Simulation summary

We ran hybrid DFT (HSE06) on Gd$_{2}$O$_{6}$Te in P2$_{1}$2$_{1}$2$_{1}$ and found that its volume of the conventional unit cell is 491.8 Å³, its number of atoms in the cell is 36 and its volume per atom is 13.66 Å³.

We ran DFT (r2SCAN) on AuLa$_{2}$Si in Amm2 and found that its volume of the conventional unit cell is 218.7 Å³ and its number of atoms in the cell is 8.

When In$_{2}$Na$_{3}$S$_{6}$Y in C2/m is calculated with DFT (r2SCAN), the unit cell volume (Z = 2) is 518.4 Å³ and the volume per atom is 21.60 Å³.

When MgPd$_{2}$Y$_{3}$ in P4/mmm is calculated with DFT (PBEsol), the conventional cell volume is 136.7 Å³, the number of formula units Z is 1 and the volume per atom is 22.78 Å³.

We ran r²SCAN+rVV10 on I$_{2}$Te$_{2}$Zr in C2/m and found that its unit cell volume is 701.6 Å³ and its number of atoms in the cell is 20.

When ordered HgAs$_{0.25}$P$_{1.75}$ in P1 is calculated with hybrid DFT (HSE06), the volume of the unit cell is 282.4 Å³, the number of atoms in the cell is 12 and the volume per atom is 23.53 Å³.

When As$_{2}$BrIZn$_{4}$ in I$\bar{4}$ is calculated with DFT (PBEsol), the conventional cell volume is 408.0 Å³ and the number of formula units Z is 2.

We ran DFT (LDA) on GeMoSi in I4mm and found that its cell volume V (Z = 2) is 82.77 Å³ and its volume per atom is 13.80 Å³.

When aragonite-type praseodymium borate is calculated with DFT (r2SCAN), the unit cell volume is 240.6 Å³ and the number of atoms in the cell is 20.

When Nb$_{8}$V in I4/mmm is calculated with GFN1-xTB (tight binding), the cell volume is 319.9 Å³ and the number of formula units Z is 2.

We ran PET-OMAD-S (machine-learned potential) on Nb4AsP3 in Pmm2 and found that its volume of the conventional unit cell (8 atoms) is 127.9 Å³ and its volume per atom is 15.98 Å³.

We ran PBE+U on ordered ZnS$_{0.5}$Te$_{0.5}$ in P$\bar{4}$m2 and found that its conventional cell volume is 97.00 Å³ and its number of atoms in the cell is 4.

We ran PET-MAD-S 1.6 (machine-learned potential) on As$_{5}$Bi$_{2}$Ga$_{6}$In in Imm2 and found that its cell volume V (Z = 2) is 729.1 Å³ and its volume per atom is 26.04 Å³.

We ran DFT (r2SCAN) on Li17In21O40 in P1 and found that its unit cell volume is 882.2 Å³ and its number of formula units Z is 1.

We ran hybrid DFT (HSE06) on Ag$_{6}$P$_{2}$STe$_{7}$ in Pm and found that its unit cell volume is 472.6 Å³ and its number of formula units Z is 1.

When Br$_{6}$MgTi in R$\bar{3}$ is calculated with hybrid DFT (HSE06), the volume of the conventional unit cell (hexagonal axes, 24 atoms) is 664.1 Å³.